With r2SCAN+rVV10, we obtain for Sn0.56Al0.39In0.05Ox glass (remark: a learned potential made the glass) a phonon entropy at room temperature of 2.06 k_B per atom and a zero-point energy per atom of 76.5 meV/atom.
With r2SCAN+rVV10, we obtain for Se0.5Te0.35Ge0.15 glass (remark: a learned potential made the glass) a phonon entropy at room temperature of 5.42 k_B per atom and a zero-point energy per atom of 23.4 meV/atom.
With DFT-r2SCAN, we obtain for amorphous Fe41Ni30B22Zr7 (remark: a learned potential made the glass) a phonon entropy at room temperature of 3.07 k_B per atom and a zero-point energy per atom of 48.8 meV/atom.
With DFT-r2SCAN, we obtain for glassy Fe0.45B0.26Co0.18Nb0.11 (remark: a learned potential made the glass) a phonon entropy at room temperature of 2.93 k_B per atom and a zero-point energy per atom of 51.6 meV/atom.
With r2SCAN+rVV10, we obtain for Zr0.47Ti0.31Hf0.11Y0.11Ox glass (remark: a learned potential made the glass) a phonon entropy at room temperature of 2.24 k_B per atom and a zero-point energy per atom of 69.8 meV/atom.
With r2SCAN+rVV10, we obtain for silicon aluminum magnesium zirconium oxynitride glass (Si0.61Al0.15Mg0.13Zr0.11O0.806N0.659) (remark: a learned potential made the glass) a phonon entropy at room temperature of 1.58 k_B per atom and a zero-point energy per atom of 98.1 meV/atom.
With r2SCAN+rVV10, we obtain for amorphous Hf57Sr43 oxide (remark: a learned potential made the glass) a phonon entropy at room temperature of 2.80 k_B per atom and a zero-point energy per atom of 59.3 meV/atom.
With r2SCAN+rVV10, we obtain for lanthanum aluminum oxynitride glass (La0.61Al0.39O1.186N0.209) (remark: a learned potential made the glass) a phonon entropy at room temperature of 2.65 k_B per atom and a zero-point energy per atom of 64.7 meV/atom.